Calculated properties

| compound | space group | system | method | mean electron effective mass [electron masses] |
|---|---|---|---|---|
| cubic antiperovskite Li3OBr | - | - | r²SCAN | 0.42 |
| cubic NiGdSb | - | - | r²SCAN | 0.69 |
| Li2AgVCl6 | R3 | - | r2SCAN+U | 7.90 |
| Se | C222_1, No. 20 | -3% [010] uniaxial strain, lateral dimensions fixed | LDA | 0.86 |
| Bi7SbO12 | P1, No. 1 | - | LDA | 0.62 |
| C16H12O2Se9 | P-1, No. 2 | using the C16H12O2S9 cell parameters | PBEsol+D3(BJ) | 5.28 |
| GdSeF | P4/nmm, No. 129 | - | r²SCAN | 0.49 |
| MgSc2O4 | Cmce | on the lattice of MgLu2O4 | GGA-PBEsol | 1.17 |